Simulation summary

According to HSE06, the V_Si defect in beta-silicon carbide (remark: v_Si can rearrange into a lower defect; another spin is within 0.1 eV) has a defect magnetic moment μ in the q = 0 state of 0 Bohr magnetons.
According to HSE06, the N_S–Re_W complex in 2H-tungsten disulfide [P6₃/mmc] has a defect magnetic moment μ in the q = 0 state of 0 Bohr magnetons.
According to HSE06, Be on In's site next to Be on In's site in zinc-blende InP [F-43m] has a defect magnetic moment μ in the q = -2 state of 0 Bohr magnetons.
At the HSE06 level, the Al_Hf–Ga_Hf complex in ordered Hf₀.₅Zr₀.₅O₂ [Pc] (ordered alloy structure) (remark: some electrons of Al_Hf–Ga_Hf(-4) may be the host's own; Al_Hf–Ga_Hf(-4) may not be converged) shows a defect magnetic moment μ in the q = -4 state of 0 Bohr magnetons.
At the HSE06 level, Ga on Cd's site next to P on Te's site in zinc-blende CdTe [F-43m] shows a defect magnetic moment μ in the q = 0 state of 0 Bohr magnetons.
According to HSE06, the Te_Sb–V_Ga complex in zinc blende gallium antimonide has a defect magnetic moment μ in the q = 0 state of 0 Bohr magnetons, a defect magnetic moment μ in the q = -1 state of 1 Bohr magnetons and a defect magnetic moment μ in the q = -2 state of 0 Bohr magnetons.
At the HSE06 level, Y vacancy in cubic Y2O3 [Ia-3] (remark: the host may rearrange around v_Y(+1)) shows a defect magnetic moment μ in the q = +1 state of 2 Bohr magnetons.
According to HSE06, the C_O–V_O complex in alpha-quartz silica [P3₂21] (remark: C_O–v_O(+2) has rearranged away from the named sites; the host may rearrange around C_O–v_O(+2); a lower state of C_O–v_O(+2) may be missing; C_O–v_O(+2) may not be converged) has a defect magnetic moment μ in the q = +2 state of 0 Bohr magnetons.
At the HSE06 level, the C_O–F_O complex in β-gallium oxide [C2/m] shows a defect magnetic moment μ in the q = +1 state of 0 Bohr magnetons and a defect magnetic moment μ in the q = -1 state of 0 Bohr magnetons.
At the HSE06 level, the B_Ge–P_Ge complex in diamond-cubic germanium shows a defect magnetic moment μ in the q = 0 state of 0 Bohr magnetons.
According to HSE06, F on O's site in HfSiO4 [I41/amd] has a defect magnetic moment μ in the q = +1 state of 0 Bohr magnetons.
According to HSE06, the Hf_Al–N_O complex in rhombohedral perovskite lanthanum aluminate (remark: Hf_Al–N_O(+5) is lower with its parts further apart; Hf_Al–N_O(+5) may not be converged) has a defect magnetic moment μ in the q = +5 state of 1 Bohr magnetons.
At the HSE06 level, Mg on In's site next to W on In's site in bixbyite In2O3 [Ia-3] shows a defect magnetic moment μ in the q = +2 state of 0 Bohr magnetons.
At the HSE06 level, the Si_In–V_Ga complex in CuAu-I ordered In₀.₅Ga₀.₅As (ordered alloy structure) (remark: Si_In–v_Ga can rearrange into a lower defect) shows a defect magnetic moment μ in the q = -1 state of 1 Bohr magnetons and a defect magnetic moment μ in the q = -2 state of 0 Bohr magnetons.
At the HSE06 level, As on N's site next to Mg on Ga's site in wurtzite GaN [P63mc] (remark: As_N–Mg_Ga(+3) has rearranged away from the named sites; As_N–Mg_Ga can rearrange into a lower defect) shows a defect magnetic moment μ in the q = +3 state of 0 Bohr magnetons.
At the HSE06 level, the C_O–F_O complex in m-zirconia shows a defect magnetic moment μ in the q = +5 state of 0 Bohr magnetons and a defect magnetic moment μ in the q = -1 state of 0 Bohr magnetons.